Formula	Space group	System	Method	Remark	Result
Rh$_{5}$Al$_{6}$ (100)	#71	Rh$_{5}$Al$_{6}$ termination above Rh$_{5}$Al$_{6}$	DFT (r2SCAN)	-	work function 4.77 eV
Y$_{2}$Ni$_{2}$Sn$_{3}$	#63	-	DFT (r2SCAN)	-	field gradient Vzz (Ni) -1.72 ×10²¹ V/m²; field gradient's asymmetry (Ni) 0.64; quadrupole coupling size (Ni) 6.75 MHz; highest NQR line (Ni) 3.59 MHz
Hf2ZrTiN2	Amm2	-	hybrid DFT (HSE06)	-	density of states within about 0.2 eV of the Fermi level 0.331 states/eV per atom
Ag2HgSiTeS3	Cm	-	G0W0 with spin-orbit coupling	-	calculated band gap 1.18 eV
P21/c MoO2(10-1) on Aem2 Ta3S2(010)	-	-	r2SCAN+rVV10	-	work of separation 0.29 J/m²; shortest distance across 2.88 Å; contact potential -0.13 eV
UPtGe	Imm2	-	DFT (r2SCAN)	-	colour CIELAB (L*) 76; colour CIELAB (a*) 0.00; colour CIELAB (b*) 1; colour CIELAB (C*) 1
Bi$_{2}$CoO$_{3}$(SO$_{4}$)	#57	(010) surface plane, BiO termination above 2 O	r2SCAN+U+rVV10	-	outer atoms move out from slab middle (Bi) -0.40 Å; outer atoms move out from slab middle (O) -0.04 Å
BaBi2Se4	Cmcm	-	r2SCAN + spin-orbit coupling	The undoped crystal's own electrons and holes change the coefficient by 10 μV/K or more up to 10¹⁹ per cm³ at 600 K and up to 10²⁰ at 900 K, and the second set's often at heavier doping and lower temperature too. Those values, of which some even have their sign reversed, hang on the gap, and on giving electrons and holes the same relaxation time. r2SCAN usually makes a gap too narrow. HSE06 gives these bands a gap of 0.38 eV	undoped carriers of each sign (300 K) 4.1e+16 per cm³; undoped carriers of each sign (600 K) 2.3e+18 per cm³; undoped carriers of each sign (900 K) 1.2e+19 per cm³
CsKAgSb	#11	-	DFT (r2SCAN)	-	mean electron effective mass 0.38 electron masses
Hf$_{3}$Si$_{2}$/Si (111) Schottky contact, with interfacial Al	-	-	DFT (r2SCAN)	-	interface energy 0.91 J/m²
Pb$_{2}$O$_{3}$	-	film with its surfaces parallel to the (001) planes, about 9 Å thick, with Si for the outermost Pb	DFT (PBEsol)	-	mean distance to the nearest neighbour 2.039 Å; height between the outermost atoms 8.160 Å; distance from a replaced site to the nearest atom of the rest of the film 1.566 Å
Ba$_{2}$ZnSnS$_{5}$	#36	-	r2SCAN+rVV10	-	volume 25.2 Å³ per atom
InGa$_{2}$AlAs$_{4}$	#38	Be atom occupying an Al lattice site, 1 in 4	DFT (r2SCAN)	-	substitution energy 1.27 eV
ZrPbO$_{4}$	#109	-	r2SCAN+rVV10	doubtful: it includes the strain energy of another functional's geometry	formation energy -2.39 eV per atom
Fe5PtPd3Ni	P4mm	-	DFT (PBEsol)	-	net magnetic moment 1.62 μB per atom
SrFeO$_{2}$Br	#12	-	r2SCAN+U	-	hole mass (along b) 18 m_e; hole mass (at 3° from a) 27 m_e